DFT results

When InAuAgBSe₄ (I4̄) is calculated with SCAN+rVV10, the cell volume (Z = 2) is 363.2 Å³.
We ran PBE+D3(BJ)-ATM on Sc₃InN₄ (P6̄m2) and found that its cell volume is 109.2 Å³ and its number of atoms in the cell is 8.
We ran MACE-MPA-0 (machine-learned potential) on Mo3B (Cmcm) and found that its cell volume (Z = 4) is 210.0 Å³ and its volume per atom is 13.12 Å³.
We ran revTPSS on CuAu-ordered InGaP2 (P-4m2) and found that its cell volume is 91.87 Å³ and its number of formula units Z is 1.
When PdCoMn₄Ti₆ (I4/mmm) is calculated with PET-OMat-S (machine-learned potential), the cell volume is 326.8 Å³ and the number of formula units Z is 2.
We ran r²SCAN+U on cubic hafnium pyrovanadate (Pa3̄) and found that its cell volume (Z = 4) is 699.2 Å³.
When HoTiSi (P4/nmm) is calculated with DFT (r2SCAN), the cell volume is 122.0 Å³ and the number of atoms in the cell is 6.
When LaHo2S4 (Cmcm) is calculated with DFT (r2SCAN), the cell volume (28 atoms) is 662.8 Å³.
When Hf₃ZrO₈ (P2/m) is calculated with SevenNet-0 (machine-learned potential), the cell volume is 154.5 Å³ and the number of formula units Z is 1.
We ran DFT (r2SCAN) on Ni₃Cu₂Co₂ (P1̄) and found that its cell volume is 75.96 Å³ and its number of formula units Z is 1.
When Sn₂Cu₃Ni₆Sb (P3̄m1) is calculated with PET-OMat-S (machine-learned potential), the cell volume is 159.8 Å³ and the number of formula units Z is 1.
When GaIn₂YO₆ (R3) is calculated with SevenNet-0 (machine-learned potential), the cell volume (hexagonal axes) is 383.5 Å³ and the number of formula units Z is 3.
When Hg₄CdSe₄Te (Imm2) is calculated with DFT (PBEsol), the cell volume is 596.3 Å³ and the number of formula units Z is 2.
When L12 Ni3Fe (Pm-3m) is calculated with DFT (PBE), the cell volume is 44.49 Å³ and the number of formula units Z is 1.
When NiTi₃ (Cmcm) is calculated with DFT (PBEsol), the cell volume (16 atoms) is 237.2 Å³.
We ran DFT (PBEsol) on Bi2SSe2 (Pnnm) and found that its cell volume (10 atoms) is 295.8 Å³.
We ran DFT (r2SCAN) on ZnGa2ZrN4 (Pc) and found that its cell volume is 199.4 Å³ and its number of formula units Z is 2.
We ran BEEF-vdW on LaSeH (P6̄m2) and found that its cell volume (3 atoms) is 60.92 Å³ and its volume per atom is 20.31 Å³.
When gallium (Fm3̄m) is calculated with DFT (r2SCAN), the cell volume (4 atoms) is 71.56 Å³.
We ran DFT (PBEsol) on ZnPtSr (P6₃/mmc) and found that its cell volume (6 atoms) is 136.4 Å³ and its volume per atom is 22.73 Å³.
We ran HSEsol on Sn₃Ga₂Y₄Ge (Cm) and found that its cell volume is 475.4 Å³, its number of formula units Z is 2 and its volume per atom is 23.77 Å³.
We ran r²SCAN+rVV10 on Ba6S5F (C2/m) and found that its cell volume is 739.4 Å³ and its number of atoms in the cell is 24.
We ran DFT (PBEsol) on HfFe4Cu (F-43m) and found that its cell volume is 296.1 Å³, its number of atoms in the cell is 24 and its volume per atom is 12.34 Å³.
When Sc2O3 (R-3c) is calculated with DFT (PBEsol), the cell volume (hexagonal axes, Z = 6) is 345.2 Å³.